Calculated properties

r2SCAN+rVV10 gives ordered Ba0.5Ca0.5As in P-62m a formation energy of -1.26 eV per atom.
r2SCAN meta-GGA gives Ge3Rh4Sb in Pm a formation energy of -0.55 eV per atom.
r2SCAN meta-GGA gives ordered Sn0.5Ge1.5Pb3 in R3m a formation energy of 0.24 eV per atom.
r2SCAN meta-GGA predicts that bismuth-I (NSP calculation) has a formation energy of 0.00 eV per atom.
HSE06 hybrid DFT predicts that AlHfO6Ta in P42nm has a formation energy of -3.19 eV per atom.
AM05 gives BaMgSi3 in I-4m2 a formation energy of -0.20 eV per atom.
r2SCAN+rVV10, corrected for spin-orbit coupling gives β-Ti3Au in Pm-3n a formation energy of -0.43 eV per atom.
DFT (PBEsol) gives As3CsMg2Pb2 in Pmmm a formation energy of -0.27 eV per atom.
r2SCAN meta-GGA gives BiMgNi4 in F-43m a formation energy of 0.04 eV per atom.
r2SCAN meta-GGA gives 2H-NaS2Ta a formation energy of -1.37 eV per atom.
r2SCAN meta-GGA predicts that Ba9Sr2Ca in P4/mmm has a formation energy of -0.01 eV per atom.
r2SCAN meta-GGA predicts that Zn3WN4 in Pmn21 has a formation energy of -0.42 eV per atom.
DFT (PBEsol) gives AlCuPtRh in P42/mmc a formation energy of -0.62 eV per atom.
DFT-LDA predicts that CoIr5Ta2 in Amm2 (remark: doubtful: it includes the strain energy of another functional's geometry) has a formation energy of -0.61 eV per atom.
r2SCAN meta-GGA predicts that SrPt2Zn2 in I4/mmm has a formation energy of -0.75 eV per atom.
r2SCAN meta-GGA predicts that BaHg2O3 in Immm has a formation energy of -1.15 eV per atom.